Calculated properties

| crystal | symmetry | case | method | share of the heat-carrying phonons' scattering that is by four-phonon collisions at 300 K by the Boltzmann equation in r2SCAN [%] | free path beyond which half of the heat is carried at 300 K by the Boltzmann equation in r2SCAN [nm] |
|---|---|---|---|---|---|
| ScTiB2O6 | P2/c | temperature: 300, grain: 20 | DFT-r2SCAN | 3.7 | 26.0 |
| WCrO4 | C2/m | temperature: 300 | DFT-r2SCAN | 2.6 | 82.8 |